strained cells' stresses (r2SCAN) gives MgZrN2 (I41/amd) a longitudinal elastic constant supplied to AMSET of 388 GPa.
strained cells' stresses (r2SCAN+rVV10) gives antimony tritelluride (#164) (temperature: 300, bands: hse06, carriers: holes, doping: 19) a longitudinal elastic constant supplied to AMSET of 51 GPa.